Simulation summary

CsNaHgTe₂ (I4̄m2, No. 119) by r2SCAN+rVV10 shifted to the HSE06 gap → computed onset above band gap 0.08 eV, onset of direct absorption at 10 per μm 2.20 eV, direct absorption at 589 nm 8.0 per μm, efficiency of an ideal solar cell 0.5 μm thick by direct absorption 30.2 %
NaCe₂N₃ (Immm, No. 71) by r2SCAN shifted to the HSE06 gap → computed onset above band gap 0.32 eV, onset of direct absorption at 10 per μm 2.75 eV, direct absorption at 589 nm 0.00 per μm, efficiency of an ideal solar cell 0.5 μm thick by direct absorption 10.4 %
TbNiNpO₆ (P3̄1c, No. 163) by r2SCAN+U shifted to the HSE06 gap (remark: 4f levels left out) → computed onset above band gap 0.04 eV, onset of direct absorption at 10 per μm 3.42 eV, direct absorption at 589 nm 0.00 per μm, efficiency of an ideal solar cell 0.5 μm thick by direct absorption 6.5 %
LiVP2Se6 (C2) by r2SCAN+rVV10 shifted to the HSE06 gap → computed onset above band gap 0.07 eV, onset of direct absorption at 10 per μm 2.53 eV, direct absorption at 589 nm 5.1 per μm, efficiency of an ideal solar cell 0.5 μm thick by direct absorption 28.5 %
Sn₂GeBr₆ (P3̄m1, No. 164) by r2SCAN+rVV10 shifted to the HSE06 gap → computed onset above band gap 0.57 eV, onset of direct absorption at 10 per μm 3.70 eV, direct absorption at 589 nm 0.00 per μm, efficiency of an ideal solar cell 0.5 μm thick by direct absorption 5.7 %
TlCuOsCl₆ (C2, No. 5) by r2SCAN+rVV10 shifted to the HSE06 gap → computed onset above band gap 0.08 eV, onset of direct absorption at 10 per μm 1.02 eV, efficiency of an ideal solar cell 0.5 μm thick by direct absorption 24.9 %
GdBi₂O₄Br (P4/mmm, No. 123) by r2SCAN shifted to the HSE06 gap → computed onset above band gap 1.09 eV, onset of direct absorption at 10 per μm 4.51 eV, direct absorption at 589 nm 0.00 per μm, efficiency of an ideal solar cell 0.5 μm thick by direct absorption 1.5 %
Sr3Th3NpN8 (R-3m) by r2SCAN shifted to the HSE06 gap → computed onset above band gap 0.29 eV, onset of direct absorption at 10 per μm 3.10 eV, direct absorption at 589 nm 0.00 per μm, efficiency of an ideal solar cell 0.5 μm thick by direct absorption 9.3 %
Cs3Li2NpBr9 (P-3m1) by r2SCAN+rVV10 shifted to the HSE06 gap → computed onset above band gap 0.40 eV, onset of direct absorption at 10 per μm 4.78 eV, direct absorption at 589 nm 0.00 per μm, efficiency of an ideal solar cell 0.5 μm thick by direct absorption 8.0 %
Rb₂NpNb₃O₁₂ (R3̄m, No. 166) by r2SCAN shifted to the HSE06 gap → computed onset above band gap 0.89 eV, onset of direct absorption at 10 per μm 3.84 eV, direct absorption at 589 nm 0.00 per μm, efficiency of an ideal solar cell 0.5 μm thick by direct absorption 1.5 %
La₂H₂TeSe (P3̄m1, No. 164) by r2SCAN shifted to the HSE06 gap → computed onset above band gap 0.06 eV, onset of direct absorption at 10 per μm 3.29 eV, direct absorption at 589 nm 0.00 per μm, efficiency of an ideal solar cell 0.5 μm thick by direct absorption 8.3 %
PbTe (Cm) by r2SCAN shifted to the HSE06 gap + SOC → computed onset above band gap 0.21 eV, onset of direct absorption at 10 per μm 1.35 eV, direct absorption at 589 nm 42 per μm, efficiency of an ideal solar cell 0.5 μm thick by direct absorption 16.9 %